Formula & Space group & Functional & Result \\
\hline
KZn₂AsH₂ & P2₁/m & r²SCAN shifted to the HSE06 gap & refractive index at 589 nm at 42° to the c axis 2.29; refractive index at 589 nm in a direction 14° from the a axis 2.40; index of refraction along b at a wavelength of 589 nm 2.47 \\
NaUVO$_6$ & P2$_1$/c, #14 & r²SCAN shifted to the HSE06 gap & refractive index at 589 nm at 40° to the c axis 2.01; index of refraction along b at a wavelength of 589 nm 2.04; refractive index at 589 nm in a direction 32° from the a axis 2.08 \\
C11H12Cl3N2O2PS & P-1 & r²SCAN+rVV10 shifted to the HSE06 gap & index of refraction at 589 nm for light polarized almost perpendicular to the ac-plane 1.68; refractive index at 589 nm at 22° to the c axis 1.83; refractive index at 589 nm in a direction 33° from the a axis 1.91 \\
Fr$_4$PdSi$_2$O$_7$ & P$\bar{1}$, #2 & r²SCAN shifted to the HSE06 gap & refractive index at 589 nm at 30° to the c axis 1.71; refractive index at 589 nm in a direction 20° from the a axis 1.72; index of refraction at 589 nm along a principal axis tilted 54° from b 1.83 \\
CsTl(BH$_4$)$_2$ & R$\bar{3}$m, #166 & r²SCAN shifted to the HSE06 gap & refractive index perpendicular to the c axis at 589 nm 1.73; c-axis refractive index at 589 nm 1.71 \\
Ba$_3$Sc$_2$S$_6$ & I4/mmm, #139 & r²SCAN+rVV10 shifted to the HSE06 gap & refractive index perpendicular to the c axis at 589 nm 2.48; c-axis refractive index at 589 nm 2.39 \\
NaNiIrF$_6$ & P$\bar{3}$1c, #163 & r²SCAN+U shifted to the HSE06 gap & refractive index perpendicular to the c axis at 589 nm 1.59; c-axis refractive index at 589 nm 1.54 \\
SrMgBiF & P4/nmm, #129 & r²SCAN+rVV10 shifted to the HSE06 gap & refractive index perpendicular to the c axis at 589 nm 3.50; c-axis refractive index at 589 nm 3.08 \\
AlNbO$_4$ & C2/m, #12 & r²SCAN shifted to the HSE06 gap & index of refraction along b at a wavelength of 589 nm 1.97; refractive index at 589 nm in a direction 12° from the a axis 2.00; refractive index at 589 nm at 11° to the c axis 2.06 \\
TbAg₃(CN)₆·3H₂O & P6₃/mcm, #193 & r²SCAN+rVV10 shifted to the HSE06 gap & refractive index perpendicular to the c axis at 589 nm 1.95; c-axis refractive index at 589 nm 1.99 \\
C$_3$H$_{10}$Cl$_2$N$_2$O$_4$ & P$\bar{1}$, #2 & r²SCAN+rVV10 shifted to the HSE06 gap & refractive index at 589 nm in a direction 50° from the a axis 1.57; index of refraction at 589 nm along a principal axis tilted 27° from b 1.59; refractive index at 589 nm at 34° to the c axis 1.63 \\
YBi$_2$MnO$_6$ & P1, #1 & r²SCAN+U shifted to the HSE06 gap & refractive index at 589 nm at 53° to the c axis 2.19; index of refraction at 589 nm along a principal axis tilted 31° from b 2.34; refractive index at 589 nm in a direction 32° from the a axis 2.36 \\
MnNb$_2$S$_6$ & C2/m, #12 & r²SCAN+rVV10 shifted to the HSE06 gap & index of refraction at 589 nm for light polarized almost perpendicular to the ac-plane 2.86; refractive index at 589 nm in a direction 18° from the a axis 3.31; refractive index at 589 nm at 45° to the c axis 4.20 \\
K3Tl3CoO8 & R-3m & r²SCAN shifted to the HSE06 gap & refractive index perpendicular to the c axis at 589 nm 2.38; c-axis refractive index at 589 nm 2.03 \\
anapaite (Ca$_2$Fe(PO$_4$)$_2$·4H$_2$O) & - & r²SCAN+U shifted to the HSE06 gap & refractive index at 589 nm in a direction 19° from the a axis 1.63; refractive index at 589 nm at 28° to the c axis 1.65; index of refraction at 589 nm along a principal axis tilted 21° from b 1.67 \\
KAlVF$_6$ & Imma, #74 & r²SCAN+U shifted to the HSE06 gap & refractive index along the a axis at 589 nm 1.42; index of refraction along b at a wavelength of 589 nm 1.44; c-axis refractive index at 589 nm 1.42 \\
Rb$_3$K$_2$CuSb$_2$ & R$\bar{3}$m, #166 & r²SCAN+rVV10 shifted to the HSE06 gap & refractive index perpendicular to the c axis at 589 nm 2.84; c-axis refractive index at 589 nm 3.67 \\
K₃NdAs₂S₈ & C2/c & r²SCAN+rVV10 shifted to the HSE06 gap & refractive index at 589 nm in a direction 30° from the a axis 2.14; refractive index at 589 nm at 57° to the c axis 2.21; index of refraction along b at a wavelength of 589 nm 2.26 \\
La2BiCuS5 & Pnma & r²SCAN shifted to the HSE06 gap & refractive index along the a axis at 589 nm 3.55; index of refraction along b at a wavelength of 589 nm 3.31; c-axis refractive index at 589 nm 3.33 \\
Tb$_2$O$_2$(CO$_3$) & Cmcm, #63 & r²SCAN shifted to the HSE06 gap & refractive index along the a axis at 589 nm 1.80; index of refraction along b at a wavelength of 589 nm 1.90; c-axis refractive index at 589 nm 1.89 \\
C9H11NO6S & P-1 & r²SCAN+rVV10 shifted to the HSE06 gap & refractive index at 589 nm in a direction 9° from the a axis 1.59; index of refraction at 589 nm along a principal axis tilted 12° from b 1.92; refractive index at 589 nm at 29° to the c axis 2.05 \\
BaYAuTeSe2 & Cmcm & r²SCAN+rVV10 shifted to the HSE06 gap & refractive index along the a axis at 589 nm 3.19; index of refraction along b at a wavelength of 589 nm 3.02; c-axis refractive index at 589 nm 3.15 \\
C$_7$H$_{11}$ClN$_2$O$_2$S & P$\bar{1}$, #2 & r²SCAN+rVV10 shifted to the HSE06 gap & index of refraction at 589 nm along a principal axis tilted 39° from b 1.56; refractive index at 589 nm at 23° to the c axis 1.88; refractive index at 589 nm in a direction 41° from the a axis 1.92 \\
BiAl(BO3)2 & C2 & r²SCAN shifted to the HSE06 gap & index of refraction along b at a wavelength of 589 nm 1.70; refractive index at 589 nm at 50° to the c axis 1.71; refractive index at 589 nm in a direction 34° from the a axis 1.81 \\
NaGeSe$_2$ & P2/m, #10 & r²SCAN+rVV10 shifted to the HSE06 gap & refractive index at 589 nm approximately along c* 2.54; index of refraction along b at a wavelength of 589 nm 2.63; refractive index at 589 nm in a direction 9° from the a axis 2.78 \\
YbBi2S4 & Pnma & r²SCAN shifted to the HSE06 gap & refractive index along the a axis at 589 nm 2.88; index of refraction along b at a wavelength of 589 nm 2.76; c-axis refractive index at 589 nm 2.80 \\
Cu$_2$(PO$_4$)(OH) & P2$_1$/c, #14 & r²SCAN shifted to the HSE06 gap & index of refraction along b at a wavelength of 589 nm 1.77; refractive index at 589 nm in a direction 12° from the a axis 1.83; refractive index at 589 nm at 48° to the c axis 1.89 \\
BaHgO$_2$ & P6$_3$22, #182 & r²SCAN shifted to the HSE06 gap & refractive index perpendicular to the c axis at 589 nm 1.98; c-axis refractive index at 589 nm 2.18 \\
UTe₂Br₂ & P-1 & r²SCAN+rVV10 shifted to the HSE06 gap & index of refraction at 589 nm for light polarized almost perpendicular to the ac-plane 2.51; refractive index at 589 nm at 5° to the c axis 2.83; refractive index at 589 nm in a direction 22° from the a axis 3.20 \\
Tl$_2$Np$_2$ZrSe$_6$ & C2/m, #12 & r²SCAN+rVV10 shifted to the HSE06 gap & refractive index at 589 nm in a direction 3° from the a axis 2.39; index of refraction along b at a wavelength of 589 nm 2.66; refractive index at 589 nm approximately along c* 3.00 \\
BaSr(CN$_2$)Br$_2$ & Cm, #8 & r²SCAN shifted to the HSE06 gap & index of refraction along b at a wavelength of 589 nm 1.75; refractive index at 589 nm at 22° to the c axis 1.76; refractive index at 589 nm in a direction 15° from the a axis 2.00 \\
NaLi$_2$SbCl$_6$ & R3, #146 & r²SCAN shifted to the HSE06 gap & refractive index perpendicular to the c axis at 589 nm 1.98; c-axis refractive index at 589 nm 1.93 \\